Computed values

formula; space group; system; functional; remark; result
cubic Ta2WMo; Fm-3m, #225; -; optB86b-vdW; -; atomic volume 16.7 Å^3/atom
monoclinic FeRhSb6; C2/m, #12; -; DFT (r2SCAN); -; N(EF) 0.048 per eV per atom
tetragonal Ni4Rh; I4/m, #87; -; DFT (r2SCAN); -; incompressibility 225 GPa
monoclinic MnNi4Ge; C2/m, #12; -; DFT (r2SCAN); -; "stiffness coefficient c44 114 GPa; stiffness coefficient c55 64.7 GPa; stiffness coefficient c66 107 GPa; stiffness coefficient c15 31.4 GPa; stiffness coefficient c25 5.1 GPa; stiffness coefficient c35 -28.8 GPa"
hexagonal Ti2N2S; P6_3/mmc, #194; -; DFT (r2SCAN); -; "PDOS(EF) of titanium 3d orbitals per eV per atom of Ti 0.041; PDOS(EF) of nitrogen 2p orbitals per eV per atom of N 0.010; PDOS(EF) of sulfur 3p orbitals per eV per atom of S 0.008"
Tl2CeP2S7; P21/c; (001) surface, ending in S over S and Tl, from the bulk band edges; r2SCAN+rVV10; -; surface electron affinity χ 4.19 eV
Ga2Sn4BiAs; Aem2; -; hybrid DFT (HSE06); -; average DOS within approximately ±0.4 eV of the Fermi level 0.077 states/eV per atom
triclinic C8H7O9Tb; P-1, #2; -; r2SCAN+rVV10; without LO-TO splitting; maximum zone-center phonon frequency (no LO-TO splitting) 3514 cm⁻¹